DFT results

Within DFT (r2SCAN), monoclinic Sr8GaGe2 in #12 is found to have a magnetic moment of 0.00 μB per atom.

Within DFT (r2SCAN), orthorhombic Y2CuSi in #38 is found to have a magnetic moment of 0.09 μB per atom.

monoclinic Ag3AuCl8 in #12 was studied in r2SCAN+rVV10, where its magnetic moment equals 0.00 μB per atom.

Within r2SCAN+rVV10, orthorhombic TaWTe4 in #31 is found to have a magnetic moment of 0.00 μB per atom.

NaSrCaF5 in P212121 was studied in DFT (r2SCAN), where its magnetic moment equals 0.00 μB per atom.

Within r2SCAN+rVV10, monoclinic LaPuBr5 in #11 is found to have a magnetic moment of 0.86 μB per atom.

CdZn2Sn3N6 in I-42d was studied in r2SCAN+rVV10, where its magnetic moment equals 0.00 μB per atom.

rhombohedral AlTi4S8 in #166 was studied in DFT (r2SCAN), where its magnetic moment equals 0.00 μB per atom.

hexagonal Mn3O in #182 was studied in DFT (r2SCAN) (remark: not the ground state), where its magnetic moment equals 2.95 μB per atom.

RbFeUS3 in Cmcm was studied in DFT (r2SCAN), where its magnetic moment equals 0.17 μB per atom.

Cr2Ni5Ir2 in P-1 was studied in DFT (r2SCAN), where its magnetic moment equals 0.00 μB per atom.

Within DFT (r2SCAN), tetragonal Mg3Al13O2 in #99 is found to have a magnetic moment of 0.00 μB per atom.